Simulation summary

SrLa2MgCo [P4/mmm] by r²SCAN -> total magnetic moment per formula unit 0.00 μB
IrI2Br2 [C2/m, no. 12] by r2SCAN+rVV10 -> magnetic moment 0.00 μB/formula unit
CdMnTe2 [P-3m1] by WC (remark: another spin order may be lower) -> total magnetization 4.67 μB per formula unit
La3Ge2Br3 [C2/m, no. 12] by r²SCAN -> magnetic moment 0.00 μB per formula unit